DFT results

Q: What does r2SCAN+rVV10 give for K3Pr2HoSe6 (C2/m)?
A: The enthalpy of formation is -2.03 eV per atom.